Computed values

Formula; Symmetry; Method; Remark; Result
YAlO3; R-3c; PET-OMat-S (machine-learned potential); -; "unit-cell volume (hexagonal axes) 310.7 Å³; number of atoms in the cell 30; volume per atom 10.36 Å³"
Sn2OBr2; C2/m; vdW-DF; doubtful: it relaxed to a cell whose proportions differ from the given one's by over 8%; unit-cell volume (Z = 4) 680.4 Å³
C14H10FNO2; P21; r2SCAN+rVV10; -; "unit-cell volume 516.9 Å³; number of formula units Z 2"
HfGeTi2O8; Pmm2; r2SCAN+rVV10; -; unit-cell volume (Z = 1) 130.4 Å³
PaOsSn; P-62m; DFT-r2SCAN; -; "unit-cell volume 190.3 Å³; number of atoms in the cell 9"
Ni3Fe; C2/m; DFT-PBE; -; "unit-cell volume 88.88 Å³; number of formula units Z 2"
CoMnCr4O8; F-43m; r2SCAN+U; -; "unit-cell volume 593.0 Å³; number of atoms in the cell 56"
CrNi5C2N2; Cm; CHGNet 0.3.0 (machine-learned potential); -; "unit-cell volume (Z = 2) 180.0 Å³; volume per atom 8.998 Å³"
CrNi2Al3; P4/mmm; MACE-MPA-0 (machine-learned potential); not the ground state; "unit-cell volume 75.67 Å³; number of atoms in the cell 6"
ZrOSe; P4/nmm; OFR2; -; "unit-cell volume (6 atoms) 88.41 Å³; volume per atom 14.74 Å³"
TiMo2Ga; P4/mmm; r2SCAN-L; -; "unit-cell volume 61.74 Å³; number of formula units Z 1"
Hf2TaRu; P4/mmm; rSCAN; -; "unit-cell volume 73.35 Å³; number of formula units Z 1"
Ga2Si2O7; Fd-3m; OFR2; -; "unit-cell volume (88 atoms) 762.1 Å³; volume per atom 8.660 Å³"
NiCu2; I4/mmm; optB88-vdW; -; "unit-cell volume 68.88 Å³; number of atoms in the cell 6"
anatase TiO2; -; DFT-PBE; -; unit-cell volume (Z = 4) 140.7 Å³
WAs; P63mc; DFT-r2SCAN; -; unit-cell volume (4 atoms) 69.32 Å³